DFT results

1. SrCuBi in P6₃/mmc: r2SCAN+rVV10 formation energy -0.64 eV/atom
2. Ca₂Rh₂Hg in Immm: r2SCAN+SOC formation energy -0.48 eV/atom
3. Ho₂NiAs₂ in P6₃/mmc: DFT (r2SCAN) formation energy -1.42 eV/atom
4. Tm₂CoGe₂ in C2/m: DFT (r2SCAN) formation energy -0.78 eV/atom
5. TaSi5CGe5 in P3m1: hybrid DFT (HSE06) (remark: doubtful: it includes the strain energy of another functional's geometry) formation energy 0.44 eV/atom
6. C₁₁H₁₀N₄O₃ in P1̄: r2SCAN+rVV10 formation energy -0.23 eV/atom
7. TiV₂C in P4/nmm: DFT (r2SCAN) formation energy -0.49 eV/atom
8. AuSc₄TeSe₂ in P2/m: DFT (r2SCAN) formation energy -1.40 eV/atom
9. Ru₂Al₃Ga in C2: WC formation energy -0.62 eV/atom
10. KLiGeF6 in P312: r2SCAN+D3(BJ) formation energy -2.99 eV/atom
11. C₁₂H₁₀Li₂N₄O₁₀ in P2₁/m: r2SCAN+rVV10 formation energy -0.71 eV/atom
12. NaAgS in Cmme: TM (remark: doubtful: it relaxed to a cell whose proportions differ from the given one's by over 8%) formation energy -0.56 eV/atom
13. YIrGa₃ in P2₁/m: DFT (r2SCAN) formation energy -0.67 eV/atom
14. SO₂ in Fm3̄m: DFT (LDA) (remark: doubtful: it includes the strain energy of another functional's geometry) formation energy 0.02 eV/atom
15. Mn₄FePtNi₄ in P4mm: PET-OMat-S (machine-learned potential) (remark: doubtful: it relaxed to a cell whose proportions differ from the given one's by over 8%) formation energy -0.05 eV/atom
16. Sc₄Pt₂ZnGa in R3̄m: DFT (r2SCAN) formation energy -0.93 eV/atom
17. Hf₂TaSe₂Te₄ in P3m1: r2SCAN+rVV10 formation energy -0.95 eV/atom
18. Mo₂IrCuAl₂ in F222: hybrid DFT (HSE06) formation energy -0.21 eV/atom
19. Lu3AlO6 in R-3: DFT (PBEsol) formation energy -3.47 eV/atom
20. SnTe₂ in I4/mmm: r2SCAN+rVV10 formation energy -0.12 eV/atom
21. Y₆Mg₂₃Si in Fm3̄m: DFT (r2SCAN) formation energy -0.15 eV/atom
22. Ta₂S₅ in C2/c: r2SCAN+rVV10 formation energy -0.91 eV/atom
23. Ca3VN3 in Cmcm: DFT (r2SCAN) (remark: doubtful: it includes the strain energy of another functional's geometry) formation energy -1.29 eV/atom
24. V3Mn2Ru in P4/mmm: OFR2 formation energy -0.32 eV/atom